Calculated properties

| compound | space group | method | static relative permittivity |
|---|---|---|---|
| LaYO$_{2}$(O$_{2}$) | Cm | r2SCAN | 14.3 |